hybrid DFT (HSE06) run on beta-silicon nitride (P63/m), Ge_Si–Hf_Si finished: binding energy of the complex (> 0 is attractive) for Ge_Si^0 + Hf_Si^0 -> (Ge_Si-Hf_Si)^0 = -0.06 eV, binding energy of the complex (> 0 is attractive) for Ge_Si^2- + Hf_Si^0 -> (Ge_Si-Hf_Si)^2- = 0.66 eV